Computed values

TaSnSe4 [P2/m], 2D sheet, layer count 3 / PBE+D3(BJ) / cleavage energy 0.47 J/m2
Cs2Mn5O9 [P-3m1] / PBEsol / calculated least direct gap 0.15 eV
Ti3Ga4 [P4/mbm] / r2SCAN / net moment 0.00 μB/atom
LaPtP [P6_3/mmc] / r2SCAN / density 9.52 g/cm³ / energy above competing phases -90 meV/atom / cohesive energy 5.89 eV/atom / states at Fermi level 0.28 per eV per atom
LiLa2Mg3 [P6_3/mmc] / r2SCAN / calculated band gap 0.00 eV
rock-salt NaCl [Fm-3m], at 6 GPa / PBEsol / hole mass (harmonic mean over directions) 1.085 m_e
antifluorite Li2O / RPBE / calculated band gap 5.14 eV; vs experiment: band gap = 8.0 eV (single crystal)
15R-SiC, neutral vacancy on the Si sublattice (site 2 of 5), periodic cell with 70 atoms / WC (remark: doubtful) / calculated widest gap near the Fermi level 0.660 eV; vs experiment: undoped SiC (15R, R3m): band gap = 2.9 eV (indirect)